Simulation summary

Crystal, Space group, Method, Direct absorption coefficient at 589 nm [per μm], Limiting efficiency of a 0.5-micrometre-thick solar cell based on the direct absorption spectrum [%]
Cs2InVBr6, Fm-3m, r²SCAN+U+rVV10 shifted to the HSE06 gap, 0.078, 11.5
TlI, Fm-3m, r²SCAN+rVV10 shifted to the HSE06 gap, 0.00, 8.6
Fr2Pb2O3, I213, r²SCAN+rVV10 shifted to the HSE06 gap, 0.00, 11.9
ordered In0.25Ga0.75Sb, P-43m, r²SCAN+rVV10 shifted to the HSE06 gap, 33, 15.1
BiRhTe, P213, r²SCAN shifted to the HSE06 gap, 79, 7.7
RbLi3U4S12, Im-3, r²SCAN shifted to the HSE06 gap, 0.00, 11.9